Computed values

Within GGA-PBEsol, monoclinic SrAs3 (C2/m) is found to have a unit cell volume (16 atoms) of 398.0 Å³.
NbSnS4 (P-6m2) was studied in LDA, where its unit cell volume equals 116.2 Å³ and its number of formula units Z equals 1.
Within r²SCAN, tetragonal WPd4 (I4/m) is found to have a unit cell volume of 148.0 Å³ and a number of atoms in the cell of 10.
orthorhombic PdPtSn8 (C222) was studied in GGA-PBE, where its unit cell volume equals 508.3 Å³ and its number of atoms in the cell equals 20.
cubic Li4ClF3 (Pm-3m) was studied in GGA-PBEsol, where its unit cell volume equals 84.35 Å³, its number of formula units Z equals 1 and its volume per atom equals 10.54 Å³.
hexagonal NbRu3 (P63/mmc) was studied in GGA-PBEsol, where its unit cell volume (Z = 2) equals 114.4 Å³ and its volume per atom equals 14.29 Å³.
Within r²SCAN, orthorhombic ordered Sn0.75Ge0.25O2 (Immm) is found to have a unit cell volume of 274.6 Å³ and a number of atoms in the cell of 24.
SnPb3Te4 (Pm-3m) was studied in optB88-vdW, where its unit cell volume equals 287.1 Å³ and its number of atoms in the cell equals 8.
Within r²SCAN+rVV10, orthorhombic CoSeBr (Pmmn) is found to have a unit cell volume of 125.6 Å³ and a number of atoms in the cell of 6.
Within GGA-PBEsol, monoclinic Li3VO4 (P2/c) is found to have a unit cell volume of 133.5 Å³ and a number of formula units Z of 2.
trigonal SnReS3Se (P3m1) was studied in rev-vdW-DF2, where its unit cell volume (6 atoms) equals 126.3 Å³.
Within GGA-PBEsol, tetragonal KNaSmTaO5 (P4/nmm) is found to have a unit cell volume of 263.7 Å³ and a number of formula units Z of 2.